- Ag2GaTeSe4 [P1]: r2SCAN+rVV10 resistivity × MFP, worst axis 89.3 ×10⁻¹⁶ Ω m²
- orthorhombic LaZn3In [Cmme]: r²SCAN resistivity × MFP, worst axis 17.4 ×10⁻¹⁶ Ω m²
- Sr2Rh2ZnIn [Ibam]: r²SCAN resistivity × MFP, worst axis 55.6 ×10⁻¹⁶ Ω m²
- SrNi2Sn [R-3m]: r²SCAN resistivity × MFP, worst axis 53.3 ×10⁻¹⁶ Ω m²
- orthorhombic BaPtIn4 [Cmcm]: r²SCAN resistivity × MFP, worst axis 31.5 ×10⁻¹⁶ Ω m²
- trigonal ScCu8Ga3 [P3m1]: r²SCAN resistivity × MFP, worst axis 22.3 ×10⁻¹⁶ Ω m²
- orthorhombic V5WRh2 [Amm2]: r²SCAN resistivity × MFP, worst axis 13.3 ×10⁻¹⁶ Ω m², transport spin polarization Pt -22 %
- tetragonal Ti4Pt5Al [P4/mmm]: r²SCAN resistivity × MFP, worst axis 163 ×10⁻¹⁶ Ω m²
- monoclinic CuPtSe4 [C2/m]: r2SCAN+rVV10 resistivity × MFP, worst axis 31.6 ×10⁻¹⁶ Ω m²
- Sc2Ta4Sn3C3 [C2/c]: r²SCAN resistivity × MFP, worst axis 35.0 ×10⁻¹⁶ Ω m²
- trigonal Au4Ga3Sn3 [P3m1]: r²SCAN resistivity × MFP, worst axis 20.7 ×10⁻¹⁶ Ω m²
- Hf6CuC4 [Cmcm]: r²SCAN resistivity × MFP, worst axis 44.3 ×10⁻¹⁶ Ω m²